DFT results

- TaVN [P3m1, #156], (11-20)-oriented surface, film 7.5 angstroms in thickness: optPBE-vdW (remark: doubtful: it includes the strain energy of another functional's geometry) surface energy σ 2.9 J/m2
- Ba2Pd6InAl [C2/m, #12]: r2SCAN meta-GGA mean atomic volume 23 A^3/atom
- In5Bi [R32, #155]: r2SCAN meta-GGA N_5s(EF) of In in states/(eV·In atom) 0.13, N_5p(EF) of In in states/(eV·In atom) 0.31, N_6s(EF) of Bi in states/(eV·Bi atom) 0.048, N_6p(EF) of Bi in states/(eV·Bi atom) 0.49
- Cd3Zn4S6Se [R3m, #160]: DFT (PBEsol) lowest zone-center optical phonon frequency (negative if imaginary) 26.65 cm^-1
- TiPdZn2 [F-43m, #216]: r2SCAN meta-GGA (remark: metallic, and in good metals electrons carry most of the heat) electronic part of the thermal conductivity at 300 K derived from the electrical resistivity via the W–F law 16 W/mK, B/G 3.93, speed of sound (longitudinal) 4.86 km s⁻¹, transverse acoustic velocity 2.12 km s⁻¹, mean acoustic wave velocity 2.39 km s⁻¹, Debye characteristic temperature 292 K, minimum lattice thermal conductivity κ_min 0.85 W/mK
- MnSiO3 [P21/c]: rev-vdW-DF2 computed direct band gap 1.86 eV
- BaCo(PO4)2 [C2/m, #12]: r2SCAN+U principal EFG component Vzz at the Ba site -14.0 ×10²¹ V/m², η of the EFG at Ba 0.31, modulus of the barium nuclear quadrupole coupling e²Qq/h 79.9 MHz, max. NQR freq. (Ba) 40.6 MHz, principal EFG component Vzz at the Co site -11.6 ×10²¹ V/m², η of the EFG at Co 0.19
- CaTaO2N [Pmc2_1, #26]: r2SCAN meta-GGA tantalum 5d occupation number per atom 2.5, occupied Ta 5d band center relative to the valence band maximum -4.13 eV, oxygen 2p occupation number per atom 5.1, occupied O 2p band center relative to the valence band maximum -3.56 eV, nitrogen 2p occupation number per atom 4.3, occupied N 2p band center relative to the valence band maximum -2.18 eV
- Ba2MgAs2 [Cmc2_1, #36]: r2SCAN+SOC (remark: The undoped crystal's own electrons and holes change the coefficient by 10 μV/K or more up to 10¹⁸ per cm³ at 900 K, and the second set's often at heavier doping and lower temperature too. Those values hang on the gap, and on giving electrons and holes the same relaxation time. r2SCAN usually makes a gap too narrow. HSE06 gives these bands a gap of 1.40 eV) intrinsic carrier concentration at 600 K 5.8e+14 cm⁻³, intrinsic carrier concentration at 900 K 5.6e+16 cm⁻³
- a-Zr–Si–Ba–O (22 at.% Zr, 8 at.% Si, 4.9 at.% Ba and 65 at.% O): r2SCAN+rVV10 (remark: a learned potential made the glass; this method failed its lab check; its conductivities tend to be low) vibrational thermal conductivity at 600 K in the Allen–Feldman model 0.866 W/mK
- In8TeS2Se5 [Pm, #6], two-dimensional structure, 2 layers thick: HSE06+D3 mean nearest-neighbour (NN) spacing 2.607 Å, separation of the outermost nuclei along the surface normal 14.19 Å, mean interlayer distance 8.585 Å
- LaAu2ZnGa [I-4m2, #119], (100)-oriented surface, film 6.5 angstroms in thickness: DFT (PBEsol) work function φ 4.0 eV